compound; symmetry; case; functional; remark; defect formation energy [eV]
Pt4Ni; I4/m; neutral Ni vacancy, 30-atom cell, Pt-rich; DFT-PBEsol; -; 0.89
ScPb2BiO6; P21/c; neutral Pb vacancy, 40-atom cell, from the pure elements; DFT-HSE06; doubtful: it includes the strain energy of another functional's geometry; 3.78
monoclinic Al4P6S18; C2; neutral S-site vacancy, Wyckoff 4c, x = 0.08, y = 0.02, z = 0.76, sulfur-rich; r²SCAN+rVV10; -; 1.01
NbWMo2; P4/mmm; neutral Nb vacancy, 32-atom cell, from the pure elements; DFT-HSE06; doubtful: it includes the strain energy of another functional's geometry; 5.48
orthorhombic N3UZr2; Pnma; neutral N-site vacancy, nitrogen-rich environment; DFT-r2SCAN; -; 3.93
rhombohedral Ir6Nb7; R-3m; neutral N in an interstitial position, 52-atom cell, Ir-rich growth conditions; MS-B86bl; doubtful: it includes the strain energy of another functional's geometry; -0.19
monoclinic Gd3NOSe2; C2/m; neutral N-site vacancy, nitrogen-rich environment; DFT-r2SCAN; -; 3.87
monoclinic Nb2NiS6; C2/m; neutral Ni self-interstitial, supercell size: 27 atoms, reference: pure elements; DFT-HSE06; doubtful: it includes the strain energy of another functional's geometry; -0.77
tetragonal Au2MgSc3; P4/mmm; neutral antisite Au on the Sc sublattice (14-fold site), supercell size: 54 atoms, reference: pure elements; DFT-HSE06; doubtful: it includes the strain energy of another functional's geometry; 0.34
tetragonal Ir4Mg3Ta; P4/mmm; neutral Ta-site vacancy, supercell size: 32 atoms, reference: pure elements; DFT-PBEsol; -; 5.85
monoclinic Au3In4; C2/m; neutral Au self-interstitial, 28-atom cell, Au-rich growth conditions; PET-OMAD-S (machine-learned potential); doubtful; 0.16
orthorhombic Ba2Ga3Si; Fmmm; neutral antisite Ga on the Si sublattice, supercell size: 24 atoms, reference: pure elements; DFT-PBEsol; -; 0.17
ZrCu4Ag; F-43m; neutral Zr vacancy, Zr-rich; DFT-r2SCAN; -; 2.84
tetragonal Al4Ca2Ga3In; P-4m2; neutral antisite Al on the Ga sublattice (4-fold site), supercell size: 40 atoms, reference: pure elements; DFT-HSE06; doubtful: it includes the strain energy of another functional's geometry; 0.17
tetragonal Ge2Ru2Sr; I4/mmm; neutral Sr-site vacancy, strontium-rich environment; DFT-r2SCAN; -; 3.93
monoclinic Ni5Pt7; P2/m; neutral Ni-site vacancy (next to 6 Ni and 6 Pt), 24-atom cell, Pt-rich growth conditions; DFT-HSE06; doubtful: it includes the strain energy of another functional's geometry; 1.15
L12 ScPd3; Pm-3m; neutral Pd vacancy, Pd-rich; DFT-r2SCAN; -; 1.78
trigonal BeCdSSe; P3m1; neutral Cd-site vacancy, supercell size: 36 atoms, reference: pure elements; DFT-HSE06; doubtful: it includes the strain energy of another functional's geometry; 2.37
NdIr2Si2; I4/mmm; neutral Ir vacancy, Ir-rich; DFT-r2SCAN; -; 2.47
GaAlTeSe; P3m1; neutral Li interstitial, 48-atom cell, from the pure elements; rVV10; -; -0.25
Zr2Pt2GaAl; P-6m2; neutral Ga-on-Zr antisite, 36-atom cell, from the pure elements; optB88-vdW; doubtful: it includes the strain energy of another functional's geometry; 1.44
Nb21S8; I4/m; neutral S vacancy, site 8h at 0.06 0.14 0, S-rich; DFT-r2SCAN; -; 3.54
tetragonal SrTiO3; I4/mcm; neutral O vacancy, site 4a at 0 0 0.25, O-rich; DFT-r2SCAN; -; 5.05
monoclinic S4Sn3Te4Ti; C2/m; neutral Te self-interstitial, supercell size: 36 atoms, reference: pure elements; DFT-PBEsol; -; 1.09
monoclinic InPRb; C2/m; neutral P-site vacancy, supercell size: 36 atoms, reference: pure elements; DFT-PBEsol; -; 1.82
monoclinic InMg7; C2/m; neutral In-site vacancy, 32-atom cell, In-rich growth conditions; PET-OMat-S (machine-learned potential); -; 1.09
cubic Li2PdSb; F-43m; neutral Li-site vacancy (next to 4 Li and 4 Pd), supercell size: 32 atoms, reference: pure elements; r²SCAN+SOC; -; 1.42
rhombohedral Al3As4Ga4P3; R3m; neutral As-site vacancy (site 3 of 4), supercell size: 42 atoms, reference: pure elements; DFT-r2SCAN; -; 4.26
cubic C3NTi4; Pm-3m; neutral N-site vacancy, nitrogen-rich environment; DFT-r2SCAN; -; 3.03
YSc3In2N6; C2; neutral N vacancy (site 3 of 3), 36-atom cell, from the pure elements; mBEEF; doubtful: it includes the strain energy of another functional's geometry; 3.30
tetragonal ordered Hf0.75Zr0.25O2; I-42m; neutral O-site vacancy (next to 1 Hf and 1 Zr), supercell size: 24 atoms, reference: pure elements; DFT-PBEsol; -; 6.08
AgZn2AlSe4; I-42m; neutral Se vacancy, Se-rich; DFT-r2SCAN; -; 3.08